{"compound": "IrRu₂YC", "space_group": "P4/mmm, no. 123", "method": "DFT (r2SCAN)", "d_NN(Ir–C) [Å]": 2.05, "d_NN(Ru–C) [Å]": 2.09, "d_NN(Y–Ru) [Å]": 2.92}
{"compound": "CrAu₂O₂", "space_group": "P-3m1, no. 164", "system": "on the lattice of Ag2CrO2", "method": "PBEsol+DMFT", "highest long-lived on-site d-electron moment in the paramagnetic (PM) phase [μ_B]": 2.865, "largest equal-time local magnetic moment of any d shell [μ_B]": 3.032}
{"compound": "AlCu₂Rh", "space_group": "F-43m, no. 216", "method": "hybrid DFT (HSE06)", "theoretical VBM–CBM gap [eV]": 0.00}
{"compound": "Cu₂EuKF₈", "space_group": "I422, no. 97", "method": "DFT (r2SCAN)", "m* of holes parallel to the (001) plane [m₀]": 31, "m*_h,∥c [m₀]": 15}
{"compound": "AgCaGe₂O₆", "space_group": "C2/c, no. 15", "system": "(010) facet, terminated by 2 O over Ag, from the bulk band edges", "method": "DFT (r2SCAN)", "CBM depth below vacuum [eV]": 5.87}
{"compound": "AgCrZrS4", "space_group": "Imma", "method": "DFT (r2SCAN)", "AFM ordering temperature (T_N) [K]": 63, "mean-field ordering temperature [K]": 108, "paramagnetic Curie–Weiss temperature [K]": 43, "total magnon bandwidth W_mag [meV]": 35, "maximum magnon propagation speed [km s⁻¹]": 4.8, "lowest spin-wave speed c_min [km s⁻¹]": 3.2}
{"compound": "Co₃MgP₈O₂₄", "space_group": "C2, no. 5", "method": "r2SCAN+U", "main component V_zz of the EFG tensor at Mg [×10²¹ V/m²]": 0.60, "η of the EFG at Mg": 0.33, "absolute value of the nuclear quadrupole coupling constant of magnesium [MHz]": 2.91, "highest Mg NQR frequency [MHz]": 0.856}
{"compound": "CaPd3Sn2", "space_group": "Pnma", "method": "DFT (r2SCAN)", "main component V_zz of the EFG tensor at Ca [×10²¹ V/m²]": -1.24, "η of the EFG at Ca": 0.39, "absolute value of the nuclear quadrupole coupling constant of calcium [MHz]": 1.22, "highest Ca NQR frequency [MHz]": 0.258}
{"compound": "VRb₂O₃", "space_group": "Cmcm, no. 63", "method": "hybrid DFT (HSE06)", "theoretical smallest valence-to-conduction band separation at the same k-point [eV]": 3.57, "theoretical band-gap energy (incl. SOC) [eV]": 3.49}
{"compound": "BiAl₂P", "space_group": "I-42d, no. 122", "method": "DFT (r2SCAN)", "theoretical VBM–CBM gap [eV]": 1.20}
{"compound": "GaIn₅Ca₆", "space_group": "Cmmm, no. 65", "method": "DFT (r2SCAN)", "main component V_zz of the EFG tensor at Ga [×10²¹ V/m²]": 0.68, "η of the EFG at Ga": 0.12, "absolute value of the nuclear quadrupole coupling constant of gallium [MHz]": 2.83, "highest Ga NQR frequency [MHz]": 1.42}
{"compound": "AuRuF6", "space_group": "C2/m", "method": "r2SCAN+rVV10", "electron effective mass m* [m₀]": 6.60}